Crystal & Symmetry & Theory & Result \\
\hline
C15 GdCo₂ & - & r²SCAN, quasi-harmonic to first order & r2SCAN-calculated average linear thermal expansivity at T = 300 K 15.3 ppm/K; r²SCAN mean coefficient of linear thermal expansion (CLTE) between 300 and 1000 K 15.9 ppm/K; r2SCAN-calculated mean Grüneisen constant at 300 K 1.99; constant-volume thermal pressure coefficient at 300 K from the r2SCAN functional 5.15 MPa/K \\
BiCdO₃ & R3 & r²SCAN, quasi-harmonic to first order & r2SCAN-calculated average linear thermal expansivity at T = 300 K 8.3 ppm/K; r²SCAN mean coefficient of linear thermal expansion (CLTE) between 300 and 1000 K 9.5 ppm/K; r2SCAN-calculated mean Grüneisen constant at 300 K 1.11; constant-volume thermal pressure coefficient at 300 K from the r2SCAN functional 2.70 MPa/K \\
Zr3Ni4Si4 & Immm & r²SCAN, quasi-harmonic to first order & r2SCAN-calculated average linear thermal expansivity at T = 300 K 8.5 ppm/K; r²SCAN mean coefficient of linear thermal expansion (CLTE) between 300 and 1000 K 9.4 ppm/K; r2SCAN-calculated mean Grüneisen constant at 300 K 1.73; constant-volume thermal pressure coefficient at 300 K from the r2SCAN functional 4.51 MPa/K \\
Ba2ZrF8 & Pnma & r²SCAN, quasi-harmonic to first order & r2SCAN-calculated average linear thermal expansivity at T = 300 K 24.1 ppm/K; r2SCAN-calculated mean Grüneisen constant at 300 K 1.48; constant-volume thermal pressure coefficient at 300 K from the r2SCAN functional 3.60 MPa/K \\